DFT results

Crystal	Symmetry	System	observed	Theory	Remark	Result
ScCuAg2	P4mm	-	-	r2SCAN meta-GGA	-	near-Fermi-level density of states (DOS, window half-width ≈ 0.2 eV) 0.418 states/eV per atom; mean carrier speed at the Fermi energy 5.747 10⁵ m/s; polarization-averaged intraband plasma energy 5.114 eV; intraband plasma frequency ω_p (E ∥ ab) 4.683 eV; Drude plasma frequency for light polarized along c 5.883 eV; ⟨ρλ⟩ (orientational average) 12.26 10⁻¹⁶ Ω m²
SeOCl2	P21/m	-	-	rVV10	-	lowest zone-centre optic mode frequency (negative when imaginary) 39.26 1/cm
galena (lead(II) sulfide)	#225	+2% biaxial strain parallel to (111)	unstrained PbS (rocksalt, Fm-3m): smallest direct gap 0.41 eV (300 K)	r2SCAN0	-	computed smallest direct gap 1.680 eV; strain energy 5.221 meV per atom; direction-averaged in-plane stress σ_ip (positive for tension) 1.678 GPa
triclinic Zr₂Ta₃Nb₃O₁₂	#1	-	-	BLYP	doubtful: it includes the strain energy of another functional's geometry	enthalpy of mixing ΔH_mix from the R3̄ end members ZrNb₃O₆ and ZrTa₃O₆ -4.257 meV per atom
rhombohedral Mg₆NbGa₁₂	#148	-	-	r2SCAN meta-GGA	-	DOS at the Fermi level 0.43 per eV per atom
MnSi2	P4/mmm	-	-	rVV10	-	mean atomic volume 13.2 Å3/atom
NiAu3Al8	Pm-3m	-	-	optB88-vdW	-	lowest zone-centre optic mode frequency (negative when imaginary) 87.50 1/cm
tetragonal Ir₂MoO₆	#136	-	-	r2SCAN meta-GGA	-	maximum magnetic moment on an individual atom 0.68 μ_B; magnetisation μ_0M 0.00 T; Fermi-level spin polarization magnitude 0.00 %; FM stabilisation energy against the most favourable competing order -8 meV per magnetic atom
rhombohedral La₂FeCo	#160	-	-	r2SCAN+rVV10	-	ρλ along the worst axis 28.8 ×10⁻¹⁶ Ω m²; spin polarization of the current 43 %
Ta₀.₇₆₇Mo₀.₂₃₃B	#63	configurationally random alloy	-	r2SCAN meta-GGA	-	formation energy -0.80 eV per atom
monoclinic Pd₄In₃Sn₃	#13	-	-	DFT (PBEsol)	-	formation energy -0.44 eV per atom
ScPO₄(100)–Pd(111) interface	-	-	-	r2SCAN+rVV10 with HSE06 band edges	-	electron Schottky barrier 2.67 eV